Computed values

* apatite-type As3FO12Sr5: r2SCAN conduction-band effective mass parallel to the ab plane 0.46 m_e, effective mass of electrons along the crystallographic c axis 0.50 m_e
* orthorhombic CSc (Pnma), (112)-oriented surface: r2SCAN surface energy σ 1.74 J/m^2
* orthorhombic CoLa2O5 (Pnma): r2SCAN+U mean Bader basin volume V_Bader of La 18.7 Å3, mean Bader basin volume V_Bader of Co 8.7 Å3, mean Bader basin volume V_Bader of O 14.6 Å3
* orthorhombic Co3GaHf3 (Cmcm): r2SCAN DOS near EF (about ±0.4 eV) 0.739 states/eV per atom